Computed values

Calculations on PtAu (space group P4/mmm) with optB88-vdW (remark: doubtful: it includes the strain energy of another functional's geometry) yield a ΔE_mix vs. Fm-3m Pt and Fm-3m Au of 74.82 meV/atom.